DFT results

When C24H18Cu2I2N4O3 (C2) is calculated with r2SCAN+rVV10, the exfoliation energy without layer relaxation is 18.2 meV/Å², the interlayer distance in the bulk crystal is 5.39 Å and the shortest interlayer contact distance d_min is 2.35 Å.